Simulation summary

* KTl2BS3 (No. 11): r2SCAN+rVV10 energy above hull 5 meV/atom, cohesive energy 3.78 eV/atom, density 5.33 g/cm³, formation energy with spin-orbit coupling -0.717 eV/atom
* MnGeO3 (C2/c), (001) surface, 7.7 Å film: HSE (remark: not the ground state) surface electron affinity 4.16 eV
* SrCaCuO2Br2 (No. 107): r2SCAN+U+rVV10 computed least direct gap 1.89 eV
* K3ScSi2O7 (No. 194): r²SCAN nearest neighbours (Si–O) 1.62 Å, nearest neighbours (Sc–O) 2.12 Å, nearest neighbours (K–O) 2.75 Å
* CuPt-ordered GaAlAs2: r²SCAN lattice thermal conductivity in its best direction at 300 K by the Boltzmann equation in r2SCAN 46.25 W/(m K), rise in the lattice thermal conductivity in r2SCAN at 300 K with one isotope of each element 2.0 %
* (1 0 1)-oriented Ti2VIr3 surface (No. 123), thickness t = 11.0 Å: r²SCAN density of states within about 0.2 eV of the Fermi level 0.560 states/eV per atom
* Ru2Ir (No. 12), 193Ir Mössbauer resonance: r²SCAN isomer shift against Ir metal (Ir) 0.82 mm/s
* Na6Ca3Ge3Se2Br16 (No. 1), far configuration: PBEsol+D3(BJ) (remark: doubtful: it includes the strain energy of another functional's geometry) interaction energy of the pair (negative for attraction) -0.252 eV